Simulation summary

At the r2SCAN+SOC level, p-type carriers in ordered Hg₀.₅Zn₀.₅Se (P-4m2) (remark: The undoped crystal's own electrons and holes change the coefficient by 10 μV/K or more up to 10¹⁸ per cm³ at 600 K and up to 10¹⁹ at 900 K, and the second set's often at heavier doping and lower temperature too. Those values, of which some even have their sign reversed, hang on the gap, and on giving electrons and holes the same relaxation time. r2SCAN usually makes a gap too narrow. HSE06 gives these bands a gap of 0.79 eV) shows a maximum power factor per unit relaxation time (PF/τ) at room temperature of 6.5 ×10¹⁰ W/(m K² s), a maximum power factor per unit relaxation time (PF/τ) at 600 K of 23 ×10¹⁰ W/(m K² s) and a maximum power factor per unit relaxation time (PF/τ) at 900 K of 48 ×10¹⁰ W/(m K² s).